Simulation summary

When CsRbO (space group Pnma) is calculated with r2SCAN, the unit cell volume is 345.7 Å³, the number of formula units Z is 4 and the volume per atom is 28.81 Å³.
We ran PBE on In2CS (space group P3m1) and found that its unit cell volume (4 atoms) is 85.59 Å³.
When AgCl3 (space group R-3m) is calculated with PET-MAD-S 1.6 (machine-learned potential), the unit cell volume (hexagonal axes, 12 atoms) is 322.3 Å³ and the volume per atom is 26.86 Å³.
When yttrium tritelluride (space group Cmcm) is calculated with vdW-DF3-opt2, the unit cell volume is 476.3 Å³ and the number of formula units Z is 4.
We ran r2SCAN on LiAgF4 (space group P2_1/c) and found that its unit cell volume is 148.3 Å³, its number of formula units Z is 2 and its volume per atom is 12.36 Å³.
We ran vdW-DF-cx on hexagonal yttrium oxide (space group P-3m1) and found that its unit cell volume (Z = 1) is 67.00 Å³.
We ran r2SCAN on Ca4Al2Si2O11 (space group C2) and found that its unit cell volume (38 atoms) is 409.6 Å³ and its volume per atom is 10.78 Å³.
We ran GFN1-xTB (tight binding) on In2Al3NAs4 (space group R3m) and found that its unit cell volume (hexagonal axes, 30 atoms) is 648.4 Å³ and its volume per atom is 21.61 Å³.